Q: What does r2SCAN0 give for Mg2ZnN2 (space group C2/m)?
A: The calculated largest gap near EF is 2.643 eV and the calculated HOMO-LUMO gap is 2.643 eV.

Q: What does HSE06 hybrid DFT give for La₂O₆RuSr (space group R-3)?
A: The calculated largest gap near EF is 2.140 eV, the calculated HOMO-LUMO gap is 2.140 eV and the largest local magnetic moment (spin contribution) is 1.397 μB.